Q: What does r²SCAN give for Ba₂AlSi (barium aluminum silicide) [#38]?
A: The mean Bader charge (Ba) is 1.11 e, the mean Bader charge (Al) is -0.07 e and the mean Bader charge (Si) is -2.15 e.

Task: estimate the r²SCAN result for Ti3Ni2Au3 [P-62m].
Answer: mean Bader charge (Ti) 1.52 e, mean Bader charge (Ni) -0.83 e and mean Bader charge (Au) -0.96 e

Q: What does r²SCAN give for Ag₄SbS₄ [#63]?
A: The mean Bader charge (Ag) is 0.44 e, the mean Bader charge (Sb) is 1.33 e and the mean Bader charge (S) is -0.77 e.

Q: What does r²SCAN+rVV10 give for Tl₂BeBr₄ (thallium beryllium bromide) [#11]?
A: The mean Bader charge (Tl) is 0.72 e, the mean Bader charge (Be) is 1.68 e and the mean Bader charge (Br) is -0.78 e.

Task: estimate the r²SCAN result for ZrIr5P [P4/mmm].
Answer: mean Bader charge (Zr) 1.88 e, mean Bader charge (Ir) -0.40 e and mean Bader charge (P) 0.11 e

Task: estimate the r²SCAN result for Li₂LaInO₄ (lithium lanthanum indium oxide) [#121].
Answer: mean Bader charge (Li) 0.89 e, mean Bader charge (La) 2.10 e, mean Bader charge (In) 1.80 e and mean Bader charge (O) -1.42 e

Task: estimate the r²SCAN result for intermetallic Ba₃Pd₂In [#14].
Answer: mean Bader charge (Ba) 1.09 e, mean Bader charge (Pd) -1.42 e and mean Bader charge (In) -0.44 e

Q: What does r²SCAN give for intermetallic Zr₃Cu₅Al₆ [#59]?
A: The mean Bader charge (Zr) is 1.42 e, the mean Bader charge (Cu) is -1.99 e and the mean Bader charge (Al) is 0.95 e.

Task: estimate the r²SCAN result for intermetallic BaAg₂Ga [#194].
Answer: mean Bader charge (Ba) 1.26 e, mean Bader charge (Ag) -0.55 e and mean Bader charge (Ga) -0.17 e

Q: What does r²SCAN give for intermetallic MgPtCuIn [#216]?
A: The mean Bader charge (Mg) is 1.62 e, the mean Bader charge (Pt) is -1.76 e, the mean Bader charge (Cu) is -0.30 e and the mean Bader charge (In) is 0.45 e.

Q: What does r²SCAN+rVV10 give for TlPbInBr6 [P-31c]?
A: The mean Bader charge (Tl) is 0.72 e, the mean Bader charge (Pb) is 1.21 e, the mean Bader charge (In) is 1.54 e and the mean Bader charge (Br) is -0.58 e.

Q: What does r²SCAN give for intermetallic ScZrPt₆ [#123]?
A: The mean Bader charge (Sc) is 1.73 e, the mean Bader charge (Zr) is 1.96 e and the mean Bader charge (Pt) is -0.61 e.

Task: estimate the r²SCAN+U result for elpasolite K₂NaFeF₆.
Answer: mean Bader charge (K) 0.90 e, mean Bader charge (Na) 0.90 e, mean Bader charge (Fe) 2.12 e and mean Bader charge (F) -0.81 e

Q: What does r²SCAN give for HfZr₂IrCu₂Al₃ [#38]?
A: The mean Bader charge (Hf) is 1.53 e, the mean Bader charge (Zr) is 1.52 e, the mean Bader charge (Ir) is -4.17 e, the mean Bader charge (Cu) is -2.28 e and the mean Bader charge (Al) is 1.38 e.

Q: What does r²SCAN give for intermetallic ErCuPb [#186]?
A: The mean Bader charge (Er) is 1.55 e, the mean Bader charge (Cu) is -0.53 e and the mean Bader charge (Pb) is -1.01 e.

Q: What does r²SCAN give for Sc4CoIn3 [P4/mmm]?
A: The mean Bader charge (Sc) is 1.34 e, the mean Bader charge (Co) is -1.64 e and the mean Bader charge (In) is -1.24 e.